Computed values

formula	theory	valence offset (film less substrate) [eV]	conduction offset (film less substrate) [eV]
P-4m2 InGaP2(100) [zincblende (110)] on P63/mmc InGaO3(11-20)	r²SCAN+rVV10 with HSE06 band edges	2.54	1.03